Computed values

According to hybrid DFT (HSE06), gallium replacing gold (Ga_Au) in Fe2RhAu (P4/mmm) (1 out of 8) (remark: doubtful: the cells may be in different spin or electronic states, so their differences needn't come from the stated change) has an electronic density of states near the Fermi level (within about 0.4 eV) of 0.416 states/eV per atom, a spin polarisation of the electronic states near the Fermi level of -59.97 %, a total spin moment per cell of 58.99 Bohr magnetons and a highest spin moment of any atom of 3.464 Bohr magnetons.
At the hybrid DFT (HSE06) level, indium replacing germanium (In_Ge) (site 1 of 3) in Ca2Ir3NiGe4 (C222) (1 out of 12) shows an electronic density of states near the Fermi level (within about 0.4 eV) of 0.430 states/eV per atom.